Calculated properties

With r²SCAN+rVV10, we obtain for monoclinic Ag2HgGeTeSe3(110) [Cm, #8] a surface energy per unit area of 0.37 J/m2.
With r2SCAN meta-GGA, we obtain for trigonal Er2O2S [P-3m1, #164] (T/K = 600) a size of cubic forces relative to harmonic forces in per cent for classical thermal motion of 20, a percentage of the inverse lifetime of heat-carrying phonons due to four-phonon collisions of 8 and a percentage of κ_lat carried by phonon coherences of 2.
Calculations on monoclinic CaCdH2O2F2 [Pm, #6] with PBEsol+D3(BJ) (remark: doubtful: it includes the strain energy of another functional's geometry) yield a formation energy from the elements of -2.13 eV per atom.
Calculations on Mn2CuSn2 [Pmma] with r2SCAN meta-GGA yield a volume dependence of the magnetic moment, ∂ln m/∂ln V of 0.90 and a modulus of hydrostatic compression of 75.1 GPa.